DFT results

According to BSE on r²SCAN, Ag2NOF7 (P2_1) has an O K-edge linear dichroism of 11.84 Mb and a redshift of the first oxygen K-edge peak from the conduction band onset by the Bethe-Salpeter equation of 4.9 eV.
According to BSE on r²SCAN, Ba5OS4 (I4) has an O K-edge linear dichroism of 1.02 Mb and a redshift of the first oxygen K-edge peak from the conduction band onset by the Bethe-Salpeter equation of -0.4 eV.